Sc$_{4}$YAl$_{3}$N$_{8}$ in R3m was studied in HSE, where its calculated minimum direct energy gap equals 2.399 eV and its m$_{h}$* (harmonic average over directions) equals 0.431 m_0. Within r²SCAN, Hf$_{2}$ON$_{2}$ in P1 is found to have an energy above the hull (EAH) of 0.0 meV atom⁻¹, a cohesive energy of 7.50 eV atom⁻¹, a mass density of 10.49 g/cm³ and a formation enthalpy with spin-orbit coupling of -2.463 eV atom⁻¹.